Simulation summary

| Compound | Space group | System | expt. | Theory | Remark | Lattice specific heat at 298 K in the harmonic approximation (r2SCAN) [J/(mol K)] |
|---|---|---|---|---|---|---|
| CuCd2GaSe4 | I-42m, tetragonal | - | - | r2SCAN, harmonic, at constant volume | - | 191.2 |
| MgTiSb2O8 | Cmmm, orthorhombic | - | - | r2SCAN, harmonic, at constant volume | - | 215 |
| GePH | R3m, rhombohedral | - | - | r2SCAN+rVV10, harmonic, at constant volume | relaxed again to a c axis 7% longer than its try's | 52.8 |
| CsCdAs | P4/nmm, tetragonal | - | - | r2SCAN+rVV10, harmonic, at constant volume | - | 73.2 |
| Cd3InAlO6 | R3m, rhombohedral | - | - | r2SCAN, harmonic, at constant volume | - | 219 |
| Zr5Ga2C3 | R-3m | element: Ga | - | r2SCAN, harmonic, at constant volume | - | 207 |
| Hf2NbAl | P4/mmm, tetragonal | - | - | r2SCAN, harmonic, at constant volume | - | 94.4 |
| Zr3InN | Cmcm, orthorhombic | - | - | r2SCAN, harmonic, at constant volume | - | 111.0 |
| HfZrAl6 | I4mm | - | - | r2SCAN, harmonic, at constant volume | - | 177.6 |
| Y4AsTe3 | Cmmm, orthorhombic | - | - | r2SCAN, harmonic, at constant volume | - | 192.8 |
| Ti5Sn3O | P63/mcm, hexagonal | - | - | r2SCAN, harmonic, at constant volume | - | 205.2 |
| LaRhPdGe2 | P4/nmm | - | - | r2SCAN, harmonic, at constant volume | - | 119.0 |
| Ba2TeO5 | Pnma, orthorhombic | element: Te | - | r2SCAN+rVV10, harmonic, at constant volume | - | 160.8 |
| Sc5Pt26Te10 | I4, tetragonal | - | - | r2SCAN, harmonic, at constant volume | - | 984 |
| Mo2TcB2 | P4/mbm | - | - | r2SCAN, harmonic, at constant volume | - | 99.5 |
| monocalcium aluminate (CaAl2O4) | P21/m, monoclinic | - | CaAl2O4 (P21/c): heat capacity 120.6 J/(mol K) (298 K) | r2SCAN, harmonic, at constant volume | - | 119.7 |